Simulation summary

Within r2SCAN+U, AgCuCrF6 in C2/c (at 300 kelvin) is found to have a median phonon group velocity (heat-carrying modes, κ_max direction) of 1.3 km/s and a median relaxation time of heat-carrying phonons along the highest-κ direction of 3.1 ps.
copper zinc tin sulphide in I-4 (single point on the r2SCAN geometry) was studied in an optimally tuned hybrid with spin-orbit coupling, where its calculated Eg (direct) equals 1.37 eV.